Calculated properties

Crystal, Symmetry, Functional, Result
tetragonal EuAg4In8, I4/mmm, r²SCAN, ε2 at 0.5 eV excluding the intraband (Drude) term 97; ε2 at 0.75 eV excluding the intraband (Drude) term 92; ε2 at 1 eV excluding the intraband (Drude) term 80; ε2 at 1.25 eV excluding the intraband (Drude) term 61; ε2 at 1.5 eV excluding the intraband (Drude) term 42; ε2 at 2 eV excluding the intraband (Drude) term 24
MgAu4Zn2, I4/mmm, r²SCAN, ε2 at 3 eV excluding the intraband (Drude) term 5.4; ε2 at 5 eV excluding the intraband (Drude) term 3.9
AgZn6Ga, R-3, r²SCAN, ε2 at 0.5 eV excluding the intraband (Drude) term 100; ε2 at 0.75 eV excluding the intraband (Drude) term 79; ε2 at 1 eV excluding the intraband (Drude) term 71; ε2 at 1.25 eV excluding the intraband (Drude) term 64; ε2 at 1.5 eV excluding the intraband (Drude) term 57; ε2 at 2 eV excluding the intraband (Drude) term 37
Ti2Ga3, Fdd2, r²SCAN, ε2 at 3 eV excluding the intraband (Drude) term 15; ε2 at 5 eV excluding the intraband (Drude) term 16
LaScIn6, P4/mmm, r²SCAN, ε2 at 3 eV excluding the intraband (Drude) term 9.4; ε2 at 5 eV excluding the intraband (Drude) term 7.4
Au3Zn (R2), -, r²SCAN, ε2 at 0.5 eV excluding the intraband (Drude) term 153; ε2 at 0.75 eV excluding the intraband (Drude) term 126; ε2 at 1 eV excluding the intraband (Drude) term 78; ε2 at 1.25 eV excluding the intraband (Drude) term 35; ε2 at 1.5 eV excluding the intraband (Drude) term 17; ε2 at 2 eV excluding the intraband (Drude) term 7.5
orthorhombic Ba3Zn11, Immm, r²SCAN, ε2 at 3 eV excluding the intraband (Drude) term 12; ε2 at 5 eV excluding the intraband (Drude) term 4.4
trigonal YHf2N3, P-3m1, r²SCAN, ε2 at 0.5 eV excluding the intraband (Drude) term 58; ε2 at 0.75 eV excluding the intraband (Drude) term 13; ε2 at 1 eV excluding the intraband (Drude) term 4.9; ε2 at 1.25 eV excluding the intraband (Drude) term 2.5; ε2 at 1.5 eV excluding the intraband (Drude) term 1.4; ε2 at 2 eV excluding the intraband (Drude) term 0.69